PBEsol predicts that Cd2SnO4 (Pbam) has a unit cell volume (Z = 2) of 176.3 Å³.
PET-OMat-S+D3(BJ) (machine-learned potential) gives monoclinic InBiS (C2/m) a unit cell volume (Z = 4) of 344.0 Å³.